Computed values

crystal  symmetry  case  theory  remark  result
CdSnAs2(100)/cubic CuI(100), fit 2  -  -  r2SCAN+rVV10  not checked against measurements  valence band lineup (film measured from the substrate) 0.10 eV; conduction band lineup (film measured from the substrate) -1.43 eV
beta-hafnium molybdate  -  oxygen vacancy (V_O), Wyckoff position 8f (0.13, 0.46, 0.66)  r2SCAN with HSE06 band edges  further charges may be stable  no-phonon line energy for hole trapping by the defect in charge state +1 2.43 eV; relaxation energy E_rel (hole capture, initial charge +1) 0.95 eV; mean phonon energy of the q → q + 1 hole-capture transition with q = +1 80 meV; S (Huang–Rhys, lower bound) for h⁺ capture at q = +1 11.9; classical barrier height E_b for nonradiative h⁺ capture at q = +1 0.57 eV; emission peak energy for radiative hole capture in charge state +1 1.47 eV
Hf2Pt4Zn3  C2/m  -  DFT-r2SCAN  -  average Hf Bader charge 1.85 e; average Pt Bader charge -1.14 e; average Zn Bader charge 0.29 e
tetragonal Ge5Nb3  I-42m, #121  -  DFT-r2SCAN  -  ρ_calc 7.96 g/cm3; energy above the lowest-energy combination of other phases 52 meV per atom; E_coh 5.15 eV/atom; electronic density of states at the Fermi level N(E_F) 0.44 per eV per atom